Computed values

- trigonal ScTi$_{2}$N$_{3}$ (P-3m1), on the lattice of ScHf2N3: SOGGA electronic density of states near the Fermi level (within about 0.2 eV) 0.375 states/eV per atom
- Ti4WIr5 (P4/mmm): r²SCAN C$_{11}$ 469 GPa, C$_{12}$ 136 GPa, C$_{13}$ 193 GPa, C$_{33}$ 407 GPa, C$_{44}$ 96.3 GPa, C$_{66}$ 67.1 GPa
- HfO$_{2}$/Ge(100) interface: r2SCAN with hybrid band edges (remark: a learned potential made the glass; this method failed its lab check) valence band offset (barrier for holes from the semiconductor into the insulator) 3.22 eV, barrier from the valence band of the semiconductor to the conduction band of the insulator 2.80 eV [observed: the interface of Ge with HfO2: valence band offset = 3 eV (Ge's edge is the higher, MOCVD film, internal photoemission)]
- a-(Nb$_{2}$O$_{5}$)$_{0.222}$(Al$_{2}$O$_{3}$)$_{0.044}$(TeO$_{2}$)$_{0.734}$: r2SCAN+rVV10 (remark: a learned potential made the glass) mass density (ρ) 4.97 g/cm^3
- trigonal Hf$_{2}$VRh$_{9}$ (P-3m1): GGA-PBEsol formation energy per atom -0.61 eV/atom
- MgNiO2 (I41/amd), (001) surface, ending in MgNiO2 over MgNiO2: r2SCAN+U specific surface energy 1.11 J/m²
- orthorhombic Cd$_{2}$ZnSe$_{2}$S (Cmc2$_{1}$), hole transport: HSE06 + SOC thermopower S with 1e+18 carriers/cm³ at 600 K 599 μV K⁻¹, thermopower S with 1e+19 carriers/cm³ at 600 K 403 μV K⁻¹, thermopower S with 1e+20 carriers/cm³ at 600 K 221 μV K⁻¹, thermopower S with 1e+21 carriers/cm³ at 600 K 87 μV K⁻¹
- cubic BaLa$_{2}$O$_{4}$ (Fd-3m), La$_\text{Ba}$ defect, in the growth that favours it most: r2SCAN with HSE06 band edges (remark: further charges may be stable) E$_{f}$(q = +1, E$_{F}$ = E$_{VBM}$) -3.54 eV
- orthorhombic Au$_{2}$Zn$_{3}$ (Cmcm): r²SCAN Au-5d N(E$_{F}$) per eV per Au atom 0.053, Zn-3d N(E$_{F}$) per eV per Zn atom 0.005
- orthorhombic Sr$_{2}$Au$_{2}$Pb (Cmmm): r²SCAN unscreened Drude plasma frequency ħω_p 4.87 eV, smallest principal value of unscreened ħω_p 3.95 eV, lowest plasmon excitation energy 8.47 eV, −ε′/ε″ (633 nm) 0.15, α$_{s}$ (opaque sample) 39 %
- rhombohedral Ti$_{5}$Re$_{4}$Zn (R-3m): r²SCAN formation energy per atom -0.41 eV/atom
- tetragonal Ta$_{4}$Nb$_{3}$Mn (P4/mmm): r²SCAN L* 80, redness (a*) 1, b* coordinate in CIELAB colour space 4, CIELAB chroma C* 4
- CuZrTiO5 (P212121), at 300 K: r²SCAN frequency at which the normalised accumulated lattice thermal conductivity reaches 50% 62 cm⁻¹, frequency at which the normalised accumulated lattice thermal conductivity reaches 90% 260 cm⁻¹
- tetragonal La$_{5}$PdIn$_{4}$ (P4/mmm): r²SCAN La-5d N(E$_{F}$) per eV per La atom 0.89, La-4f N(E$_{F}$) per eV per La atom 0.098, Pd-4d N(E$_{F}$) per eV per Pd atom 0.14, In-5s N(E$_{F}$) per eV per In atom 0.041, In-5p N(E$_{F}$) per eV per In atom 0.40
- orthorhombic KInF$_{4}$ (potassium tetrafluoroindate) (Pnma): r²SCAN C$_{44}$ 14.1 GPa, C$_{55}$ 10.2 GPa, C$_{66}$ 17.2 GPa
- NiAs-type aluminum monophosphide (P6$_{3}$/mmc), at 4 GPa: LDA frequency of the lowest Γ-point optical mode (negative values denote imaginary frequencies) 208.9 cm⁻¹